{"compound": "Cr2MnZnN", "space_group": "Amm2", "method": "r²SCAN", "elastic constant C11 [GPa]": 256, "elastic constant C12 [GPa]": 66.1, "elastic constant C13 [GPa]": 61.5, "elastic constant C22 [GPa]": 224, "elastic constant C23 [GPa]": 78.0, "elastic constant C33 [GPa]": 239}
{"compound": "K2Sb4S7", "space_group": "C2/c", "method": "r2SCAN+rVV10", "K-site V_zz [×10²¹ V/m²]": 1.92, "EFG asymmetry (K)": 0.46, "K quadrupolar coupling magnitude [MHz]": 2.80, "highest nuclear quadrupole resonance frequency of potassium [MHz]": 1.45}